Task: estimate the GW (G0W0 from r2SCAN) result for cubic SZO in Pm-3m, cubic.
Answer: calculated smallest valence-to-conduction band separation at the same k-point 5.91 eV, quasiparticle residue at the top of the valence band 0.77, QP weight at the CBM 0.83, calculated band gap with SOC 5.46 eV and calculated minimum vertical band gap in the presence of SOC 5.84 eV

Q: What does HSE06 hybrid DFT give for P vacancy in GaAl4P5 in Imm2 (site 2b at 0 0.5 0.75) (remark: further charges may be stable)?
A: The (+3/+1) thermodynamic transition level above the valence band edge is 0.40 eV, the (+3/+1) thermodynamic transition level below the conduction band edge is 1.87 eV, the (+1/-1) thermodynamic transition level above the valence band edge is 1.60 eV and the (+1/-1) thermodynamic transition level below the conduction band edge is 0.67 eV.

Task: estimate the r2SCAN meta-GGA result for the calcium bismuth indium oxide CaBi2InO6 in R3, rhombohedral.
Answer: modulus of elasticity in shear 39.8 GPa, modulus of elasticity in tension 107 GPa, Poisson's ratio ν 0.35, volumetric mass density 7.51 g/cm3, modulus of hydrostatic compression 111 GPa and A^U 0.31

Q: What does r2SCAN+rVV10 with HSE06 band edges give for R-3m CuInO2(01-12) on I41/amd HfSiO4(100)?
A: The valence band discontinuity ΔEv (positive if higher in CuInO2) is 2.38 eV and the conduction band discontinuity ΔEc (positive if higher in CuInO2) is -3.22 eV.

Task: estimate the r2SCAN+rVV10 result for C30H28CuN8O6S2 in P-1, triclinic.
Answer: elastic stiffness C11 22.5 GPa, elastic stiffness C12 11.5 GPa, elastic stiffness C13 9.5 GPa, elastic stiffness C22 16.8 GPa, elastic stiffness C23 11.0 GPa and elastic stiffness C33 15.1 GPa

Task: estimate the r2SCAN with HSE06 band edges result for Ba on Ge's site in zinc-blende GeSi in F-43m (remark: further charges may be stable).
Answer: reorganization energy for hole capture by the q = -1 defect 0.33 eV, average vibrational quantum for hole capture by a center of charge -1 20 meV, lower limit of the Huang-Rhys parameter for hole capture at q = -1 16.3 and classical hole capture barrier from the configuration coordinate diagram (initial charge -1) 0.09 eV

Q: What does r2SCAN shifted to the HSE06 gap give for ZnB3O4(OH)3 in P21/c, monoclinic?
A: The direct absorption edge (α = 1 μm⁻¹) is 7.47 eV, the calculated absorption onset energy minus bandgap is 0.56 eV, the direct absorption edge (α = 10 μm⁻¹) is 8.37 eV, the linear absorption coefficient (direct transitions, 589 nm) is 0.00 per μm and the limiting efficiency of a 0.5-micrometre-thick solar cell based on the direct absorption spectrum is 0.0 %.

Q: What does HSE06 hybrid DFT give for Nb_Li in lithium orthoniobate in P2/c, monoclinic (Wyckoff 2e, x = 0, y = 0.09, z = 0.25)?
A: The (+1/0) thermodynamic transition level above the valence band edge is 3.97 eV, the donor ionization energy (+1/0) is 1.51 eV, the acceptor ionization energy (0/-1) is 4.35 eV, the (0/-1) thermodynamic transition level below the conduction band edge is 1.13 eV, the (-1/-2) thermodynamic transition level above the valence band edge is 4.75 eV and the (-1/-2) thermodynamic transition level below the conduction band edge is 0.73 eV.